DFT results

PET-MAD-S 1.6 (machine-learned potential) run on CaCsAt3 (space group P6_3/mmc) finished: unit cell volume = 505.3 Å³, number of atoms in the cell = 10
PET-OMAD-S (machine-learned potential) run on Y6Ge3Se2S (space group C2/m) finished: unit cell volume (Z = 2) = 565.4 Å³, volume per atom = 23.56 Å³
rev-vdW-DF2 run on B2 RuHf finished: unit cell volume = 33.50 Å³, number of formula units Z = 1, volume per atom = 16.75 Å³
GGA-PBEsol run on FeV5C2 (space group Pmn2_1) finished: unit cell volume (Z = 2) = 164.9 Å³
r²SCAN run on Al2Ni7Sc3 (space group R-3m) finished: unit cell volume (hexagonal axes) = 488.5 Å³, number of atoms in the cell = 36
r²SCAN run on Mg3Zn3Ga8 (space group Immm) finished: unit cell volume = 488.6 Å³, number of formula units Z = 2, volume per atom = 17.45 Å³
r²SCAN run on SnAgF8 (space group C2) finished: unit cell volume (20 atoms) = 268.2 Å³, volume per atom = 13.41 Å³
SevenNet-l3i5 (machine-learned potential) run on Mo2CuC (space group P63/mmc) finished: unit cell volume (Z = 2) = 105.8 Å³, volume per atom = 13.22 Å³